crystal	symmetry	theory	cell volume V (6 atoms) [Å³]
TaNbV$_2$C$_2$	P3m1	MACE-MPA-0 (machine-learned potential)	75.53